Computed values

MACE-MPA-0 (machine-learned potential) predicts that orthorhombic Ti2SrN3 (space group Immm, orthorhombic) has a lowest optical phonon at the zone centre (negative if imaginary) of 99.57 cm⁻¹.